Crystal; Space group; Case; Theory; Remark; Result
KCu2H3S2O10; C2/m; -; r²SCAN; -; "shear modulus 31.6 GPa; Young's modulus 79.5 GPa; Poisson ratio 0.26; density 3.44 g/cm³; hydrostatic bulk modulus 51.9 GPa; universal anisotropy index 0.77"
Fe4Ge; P-1; -; r²SCAN; -; "field gradient Vzz (Ge) 1.77 ×10²¹ V/m²; field gradient's asymmetry (Ge) 0.61; quadrupole coupling size (Ge) 8.37 MHz; highest NQR line (Ge) 1.35 MHz"
Mg2PtAu; P4/mmm; -; r²SCAN; -; computed band gap with spin-orbit coupling 0.00 eV
Ba2SrSiO; P4/mmm; -; r2SCAN+rVV10; -; "quadrupole coupling size (Sr) 76.0 MHz; highest NQR line (Sr) 12.7 MHz; field gradient Vzz (Si) -1.63 ×10²¹ V/m²; field gradient's asymmetry (Si) 0.00; field gradient Vzz (O) 1.96 ×10²¹ V/m²; field gradient's asymmetry (O) 0.00"
ScRhIr2B; P4/mmm; -; r²SCAN; -; "interband ε2 (0.5 eV) 21; interband ε2 (0.75 eV) 16; interband ε2 (1 eV) 15; interband ε2 (1.25 eV) 19; interband ε2 (1.5 eV) 16; interband ε2 (2 eV) 22"
WNi; P4/mmm; on the lattice of WIr; OFR2; -; "density of states within about 0.2 eV of the Fermi level 1.051 states/eV per atom; mean Fermi velocity 3.565 10⁵ m/s; largest spin moment on one atom 0.000 μB"
Ag2CuAsS4(1 1 0) surface; I-4; S-terminated, with AgCu beneath, from the bulk band edges; r²SCAN; -; surface electron affinity 5.6 eV
Heusler TiCu2Al; -; -; HISS; -; computed band gap 0.0 eV
MgCdZn4Te6; P3m1; -; r²SCAN; -; bulk modulus 45 GPa
ZrTaN; P4/nmm; -; r²SCAN; -; "logarithmic mean energy of the phonons that couple in r2SCAN 22.9 meV; London penetration depth without defects in r2SCAN 46 nm; coherence length without defects in r2SCAN 279 nm; spread of the superconducting gap over the Fermi surface in r2SCAN 176 %; product of λ and the phonons' mean square energy in r2SCAN 564 meV²"
a-Ge20As30Se50; -; -; r²SCAN; a learned potential made the glass; "static dielectric constant 9.79; electronic dielectric constant 7.62"
V2W2Mo3; C2/m; -; MS-B86bl; doubtful: it includes the strain energy of another functional's geometry; formation energy -0.1 eV/atom
CaAg3Zn; I4mm; -; r²SCAN; -; "permittivity at 633 nm (ε1) -16; permittivity at 633 nm (ε2) 9.2"
Pt2AgCu5; I4/mmm; -; HSE; -; computed band gap 0.0 eV
Y2MgAg2; P4/mbm; -; r²SCAN; -; "mean Bader charge (Y) 1.59 e; mean Bader charge (Mg) 0.93 e; mean Bader charge (Ag) -2.05 e"
BaAg5S4; P-1; -; r2SCAN+rVV10; -; "mean Bader basin volume (Ag) 22.2 Å³; mean Bader basin volume (Ba) 26.5 Å³; mean Bader basin volume (S) 27.6 Å³"